Calculated properties

| crystal | symmetry | case | theory | remark | result | measured |
|---|---|---|---|---|---|---|
| SrO-terminated SrTiO<sub>3</sub>(001) (cubic perovskite structure) with a Pb(001) overlayer | - | - | r2SCAN+rVV10 | this method failed a lab check: a work of adhesion's change between two substrates | interface separation energy 0.44 J m⁻²; adhesion energy W<sub>ad</sub> (capped at twice the metal's surface energy) 0.44 J m⁻²; wetting angle 94 deg | - |
| Ni5GeSi | P4/mmm | - | SevenNet-l3i5 (machine-learned potential) | - | formation energy from the elements -0.36 eV per atom | - |
| As2 Cl1 O10 Y5 | No. 12 | - | r2SCAN meta-GGA | - | formation energy from the elements -3.15 eV per atom | - |
| Cl9 Cs2 Rb1 Sb2 | No. 164 | - | HSE06 hybrid DFT | - | calculated band-gap energy 2.90 eV | - |
| Cu1 Ge6 Ho2 (001) | No. 38 | terminated by 2 Ge over 2 Ge and Cu and, on the other side, terminated by Ho over Ge | r2SCAN meta-GGA | - | average surface formation energy 1.13 J m⁻²; half the trace of the mean surface stress tensor (tensile positive) 0.5 N/m | - |
| NaInSi<sub>2</sub>O<sub>6</sub> clinopyroxene | - | - | r2SCAN meta-GGA | - | distance to the convex hull 0.0 meV atom⁻¹; cohesive energy E<sub>c</sub> 5.62 eV per atom; crystal density 4.13 g/cm³ | density = 4.13 g/cm³ (pyroxene, calculated from X-ray cell) |
| Al1 Ga1 N2 | No. 33 | temperature: 600, bands: hse06, carriers: holes, doping: 19 | AMSET without the carriers' screening of phonons (r2SCAN's bands fitted to HSE06's, with spin-orbit coupling) | - | AMSET hole drift mobility at T = 600 K 7 cm² V⁻¹ s⁻¹; μ<sub>h</sub> (AMSET, 600 K, second-best axis) 5 cm² V⁻¹ s⁻¹; relative contribution of polar optical phonons to hole scattering in the pure crystal at 600 K 89 %; polar optical phonon scattering rate of holes in the pure crystal at 600 K 133.9 per ps; AMSET carrier mobility at a p-type doping level of 10¹⁹ cm⁻³ and T = 600 K 5 cm² V⁻¹ s⁻¹; AMSET electrical conductivity at 600 K for a hole concentration of 10¹⁹ cm⁻³ 9 S/cm | - |
| Hf3Bi2N2 | R-3m | - | r2SCAN+D4 | - | crystal density 12.74 g/cm³; energy above the lowest-energy combination of other phases 82 meV atom⁻¹; density of states at the Fermi level 0.31 per eV per atom | - |